Calculated properties

[Ziman's formula (on r2SCAN's electron-phonon coupling, with PBEsol's spin-orbit correction)] Hf2ReZn [No. 225]: rise of the phonon-limited resistivity with temperature at 300 K in r2SCAN, with any correction for spin-orbit coupling = 0.355 % per K
[Ziman's formula (on r2SCAN's electron-phonon coupling, with PBEsol's spin-orbit correction)] Lu3Ge2Si2 [Immm], spin-orbit: if heavy: rise of the phonon-limited resistivity with temperature at 300 K in r2SCAN, with any correction for spin-orbit coupling = 0.370 % per K